DFT results

Ba1 O6 Pt2 Zn1 (Amm2) | MACE-MPA-0 (machine-learned potential) | frequency of the lowest Γ-point optical mode (negative values denote imaginary frequencies): 66.14 cm^-1
Cd1 Hf1 Pd6 (P4/mmm), at the lattice parameters of HfPd₆In | DFT-PBEsol | frequency of the lowest Γ-point optical mode (negative values denote imaginary frequencies): 94.20 cm^-1
Bi1 Mo1 N3 (Cmcm) | PET-OMat-S (machine-learned potential) | frequency of the lowest Γ-point optical mode (negative values denote imaginary frequencies): 32.39 cm^-1
orthorhombic NiGe (Pnma) | DFT-HSE06 | frequency of the lowest Γ-point optical mode (negative values denote imaginary frequencies): 108.5 cm^-1
C3 Si7 (Imm2) | PET-MAD-S 1.6 (machine-learned potential) | frequency of the lowest Γ-point optical mode (negative values denote imaginary frequencies): -363.6 cm^-1
cubic MgO₂, +1.5% uniaxial deformation along [001] | WC | frequency of the lowest Γ-point optical mode (negative values denote imaginary frequencies): 208.7 cm^-1
Br1 Cl2 In1 (C2/m), +4.5% shear, axes [010] and [001] | PET-OMat-S+D3(BJ) (machine-learned potential) | frequency of the lowest Γ-point optical mode (negative values denote imaginary frequencies): 52.87 cm^-1
Sn1 Ti1 (P6₃/mmc) | vdW-DF-C09 | frequency of the lowest Γ-point optical mode (negative values denote imaginary frequencies): 121.2 cm^-1
LiCuGa2Se2S2 (C2), +1.2% biaxial strain in the (010) plane | DFT-r2SCAN | frequency of the lowest Γ-point optical mode (negative values denote imaginary frequencies): 74.74 cm^-1
Pd2CuSn (I4/mmm), -1.5% biaxial strain in the (010) plane | DFT-HSE06 | frequency of the lowest Γ-point optical mode (negative values denote imaginary frequencies): 92.56 cm^-1
C4 Ge1 Pb5 (I-4) | PET-MAD-S 1.6 (machine-learned potential) | frequency of the lowest Γ-point optical mode (negative values denote imaginary frequencies): 59.17 cm^-1
AlB2-type NbB₂, +3.6% shear, axes [11-20] and [0001] | DFT-HSE06 | frequency of the lowest Γ-point optical mode (negative values denote imaginary frequencies): 413.1 cm^-1
B2 Co2 Mn1 Ni1 (Fmm2), +2.25% shear, axes [001] and [100] | MACE-MPA-0 (machine-learned potential) | frequency of the lowest Γ-point optical mode (negative values denote imaginary frequencies): 137.9 cm^-1
Cs2SCl6 (Fm-3m) | vdW-DF-C09 | frequency of the lowest Γ-point optical mode (negative values denote imaginary frequencies): 65.14 cm^-1
ScPtCuIn (F-43m), on the lattice of ScPtPdIn | BEEF-vdW | frequency of the lowest Γ-point optical mode (negative values denote imaginary frequencies): 73.72 cm^-1
Ca3 O5 Si1 (P-43m) | rigid-ion Morse (force field) | frequency of the lowest Γ-point optical mode (negative values denote imaginary frequencies): 128.9 cm^-1
GeSi5C2 (Pmm2), +2.4% uniaxial strain along [100] | DFT-PBEsol | frequency of the lowest Γ-point optical mode (negative values denote imaginary frequencies): 90.39 cm^-1
I1 Li1 O6 Ti2 (R3) | DFT-PBEsol | frequency of the lowest Γ-point optical mode (negative values denote imaginary frequencies): 94.41 cm^-1
Al1 Zr2 (I4/mcm), at the lattice parameters of Zr₂Si | DFT-PBEsol | frequency of the lowest Γ-point optical mode (negative values denote imaginary frequencies): 89.64 cm^-1
Mg1 Pd2 Sr1 Zn2 (P-3m1) | DFT-PBEsol | frequency of the lowest Γ-point optical mode (negative values denote imaginary frequencies): 58.17 cm^-1
Al1 Ca3 N3 (P4/mmm), +2% strain along [001], no Poisson relaxation | PET-OMAD-S (machine-learned potential) | frequency of the lowest Γ-point optical mode (negative values denote imaginary frequencies): 151.4 cm^-1
Al2 S3 (C2/m) | vdW-DF | frequency of the lowest Γ-point optical mode (negative values denote imaginary frequencies): 59.75 cm^-1
Mo3 Si3 Ti2 (Ibam) | MACE-MPA-0 (machine-learned potential) | frequency of the lowest Γ-point optical mode (negative values denote imaginary frequencies): 111.0 cm^-1
SrAsPN4 (Cc), on the lattice of CaAsPN4 | DFT-PBEsol | frequency of the lowest Γ-point optical mode (negative values denote imaginary frequencies): 117.3 cm^-1 | direction-averaged optical dielectric constant: 4.946 | n_avg (long-wavelength limit, mean over directions): 2.224
Nb2VMoC4 (R3m) | SevenNet-l3i5 (machine-learned potential) | frequency of the lowest Γ-point optical mode (negative values denote imaginary frequencies): -26.70 cm^-1
Mo2 S5 Te1 W1 (P3m1) | rev-vdW-DF2 | frequency of the lowest Γ-point optical mode (negative values denote imaginary frequencies): 23.24 cm^-1
Au1 Cu2 Zn1 (P4/mmm) | DFT-r2SCAN | frequency of the lowest Γ-point optical mode (negative values denote imaginary frequencies): 102.4 cm^-1
Ag1 F6 Se1 (Fm-3m), at the lattice parameters of AgTeF₆ | DFT-r2SCAN | frequency of the lowest Γ-point optical mode (negative values denote imaginary frequencies): 70.39 cm^-1
C1 Mg1 Ta2 (P6₃/mmc) | DFT-PBEsol | frequency of the lowest Γ-point optical mode (negative values denote imaginary frequencies): 44.35 cm^-1 | basal-plane ρe-ph at 300 K: 40.12 micro-ohm cm | ρc (phonon-limited, 300 K): 27.23 micro-ohm cm | λe-ph: 0.176 | electron mean free path at 300 K: 12.18 nm
Al1 In3 N1 P3 (Cm), +1.8% shear, axes [001] and [010] | MACE-MPA-0 (machine-learned potential) | frequency of the lowest Γ-point optical mode (negative values denote imaginary frequencies): 57.74 cm^-1
Mo1 Nb1 Si5 Ti1 (P4/mmm) | DFT-HSE06 | frequency of the lowest Γ-point optical mode (negative values denote imaginary frequencies): -125.2 cm^-1
MnNiGa (P63/mmc) | DFT-PBEsol | frequency of the lowest Γ-point optical mode (negative values denote imaginary frequencies): 65.76 cm^-1